Computed values

* CaAsN in P2_1/m, #11: r2SCAN shear modulus (Hill average) 36.67 GPa, Young's modulus (Hill average) 93.11 GPa, Poisson's ratio (Hill average) 0.269, longitudinal speed of sound in a polycrystal 5.480 km/s, transverse speed of sound in a polycrystal 3.079 km/s, elastic Debye temperature 385.9 K
* CsC8 in P6/mmm: r2SCAN interband ε2 (0.5 eV) 23, interband ε2 (0.75 eV) 5.0, interband ε2 (1 eV) 2.4, interband ε2 (1.25 eV) 1.1, interband ε2 (1.5 eV) 0.68, interband ε2 (2 eV) 0.35